## CaGa2N2 (P63/mmc)
HSE06 with spin-orbit coupling where it matters, averaged at 300 K results
HSE06 mean hole effective mass mh*: 0.41 m_e